DFT results

At the PET-OMat-S (machine-learned potential) level, MoZn3 (Pm-3m) shows a unit cell volume (Z = 1) of 57.83 Å³.

At the WC level, Ni2GaAl (P63/mmc) shows a unit cell volume of 101.9 Å³, a number of formula units Z of 2 and a volume per atom of 12.73 Å³.

According to r²SCAN, Mg₃Cd₅S₇Te (No. 8) has a unit-cell volume of 813.6 Å³, a number of formula units Z of 2 and a volume per atom of 25.42 Å³.

According to r²SCAN, Sn₅GaPt₄Y₄ (No. 1) has a cell volume of 305.4 Å³ and a number of formula units Z of 1.

According to PBE+D3(BJ), Mn₂SSe (No. 99) has a unit cell volume of 68.15 Å³ and a number of atoms in the cell of 4.

According to BEEF-vdW, A15 IrTi₃ has a cell volume V (8 atoms) of 126.4 Å³.

According to r2SCAN-L, In₃TiN₄ (No. 6) has a conventional cell volume (Z = 1) of 121.3 Å³.

At the r2SCAN+rVV10 level, PNO₅ (No. 53) shows a cell volume V (Z = 4) of 371.3 Å³.

At the PBEsol level, delafossite copper indium oxide (No. 166) shows a unit cell volume (hexagonal axes, Z = 3) of 164.2 Å³.

According to r2SCAN+rVV10, MnZrGe (No. 62) has a volume of the unit cell of 202.7 Å³ and a number of atoms in the cell of 12.

According to r2SCAN+U, WLaO₃ (No. 62) has a volume of the conventional unit cell (Z = 4) of 270.0 Å³.

At the r²SCAN level, zinc-blende tin carbide (No. 216) shows a unit cell volume of 128.9 Å³ and a number of formula units Z of 4.